DFT results

compound & space group & functional & net magnetic moment [μB/formula unit] \\
\hline
Hf5Co & Cmcm & r2SCAN & 0.00 \\